Computed values

PBEsol gives MgZnO2 [R-3m] (-4.5% biaxial strain in the (0001) plane) a static dielectric constant of 13.1.
PBEsol predicts that tetragonal CdSiTe4Tl2 [I-42m, No. 121] has a static dielectric constant of 29.0.